Calculated properties

Crystal; Symmetry; System; Functional; Remark; Result
orthorhombic Cs4RbNp3O12; Immm; -; HSE06; -; calculated lowest direct bandgap 2.80 eV
monoclinic KBe2GaF8; C2/m; -; r2SCAN; -; "hull distance 17 meV per atom; crystal binding energy relative to isolated atoms 4.77 eV per atom; crystallographic density D_x 2.92 g cm⁻³"
triclinic LuV2O6; P-1; -; r2SCAN+U; -; "elastic constant C11 162 GPa; elastic constant C12 62.1 GPa; elastic constant C13 84.2 GPa; elastic constant C22 187 GPa; elastic constant C23 70.2 GPa; elastic constant C33 253 GPa"
cubic boron nitride; -; B monovacancy paired with Mg incorporated on the B sublattice (V_B–Mg_B); HSE06; "Mg_B–v_B(+1) can rearrange into a lower defect; the host may rearrange around Mg_B–v_B(+1); Mg_B–v_B can rearrange into a lower defect; shallow levels aren't counted"; highest charge state in which the defect is stable 1 e
orthorhombic Ta14NbRh; Cmmm; -; r2SCAN; -; net magnetization 0.0 μB/atom
HfNb3; Immm; (013) surface; r2SCAN; -; surface energy γ 2.1 J/m^2
tetragonal RhPdNi2Ge2; P4mm; -; PBEsol; -; heat of formation -0.5 eV per atom
P6_3/mmc Ru (10-10) with a Fm-3m ScSb (100) overlayer; -; -; r2SCAN+rVV10; -; "work of separation 3.08 J/m^2; shortest film–substrate distance 2.54 Å; interfacial contact potential -0.57 eV"
orthorhombic MoFe14Ga; Cmmm; -; r2SCAN; -; density of electronic states at ε_F 0.52 per eV per atom
orthorhombic Cu2Zn3; Fdd2; -; r2SCAN; -; "N_3d(E_F) of Cu in states/(eV·Cu atom) 0.063; N_3d(E_F) of Zn in states/(eV·Zn atom) 0.006"
trigonal Ca2PdGa6; P-3m1; -; r2SCAN; -; "nearest-neighbour Pd–Ga distance 2.62 Å; nearest-neighbour Ca–Ga distance 3.11 Å"
orthorhombic Ba2Ag3Ga5; Ibam; -; r2SCAN; -; "N_5d(E_F) of Ba in states/(eV·Ba atom) 0.53; N_4d(E_F) of Ag in states/(eV·Ag atom) 0.067; N_4s(E_F) of Ga in states/(eV·Ga atom) 0.043; N_4p(E_F) of Ga in states/(eV·Ga atom) 0.49"
orthorhombic PbO2 (lead dioxide); Pnnm; at p = 4.5 GPa; MACE-MPA-0 (machine-learned potential); -; frequency of the lowest Γ-point optical mode (negative values denote imaginary frequencies) 44.96 cm-1
La2Pd4GaAl3; P-4m2; -; r2SCAN; -; "Ga NQCC (absolute value) 2.90 MHz; highest Ga NQR frequency 1.45 MHz"
orthorhombic Na3VOS3; Cmc2_1; -; r2SCAN; -; constant-volume specific heat capacity at 298 K 0.753 kJ/(kg K)
amorphous Al2O3-Na2O (molar ratio 79:21); -; -; r2SCAN; a learned potential made the glass; static relative permittivity ε_r 8.159
orthorhombic Na2CaVO(PO4)2; Pnma; -; r2SCAN+U; -; μ_0M 0.067 T
monoclinic Mn3Sn3Te2O16; Cm; -; r2SCAN+U; -; "opposite-spin valence band edge below the VBM 1.18 eV; absolute difference between majority- and minority-spin CBM energies 0.01 eV"
monoclinic La5AlSi2O13; Pm; -; r2SCAN; -; "m_h* (∥ b) 0.85 mₑ; effective mass of holes at 3° to the ab-plane normal 17 mₑ; hole band mass in a direction inclined at 3° to [100] 28 mₑ"
orthorhombic Pd2Te3; Cmcm; -; r2SCAN+rVV10; -; "avg. Bader vol. (Pd) 20.9 Å3; avg. Bader vol. (Te) 32.6 Å3"
tetragonal Cs5P5Se12; P-4; -; r2SCAN+rVV10; -; "electron mass m* in the basal (ab) plane 1.2 mₑ; m_e*[001] 0.63 mₑ"
triclinic C12H17NO5S; P-1; -; r2SCAN+rVV10; -; "effective electron mass at 19° to the a* axis 3.6 mₑ; electron effective mass at 18° from the b axis 9.3 mₑ"
rhombohedral YCuOS; R-3m; -; GAM; -; heat of formation -1.7 eV per atom
orthorhombic VCu2; Immm; -; RPA@r2SCAN; -; heat of formation 0.1 eV per atom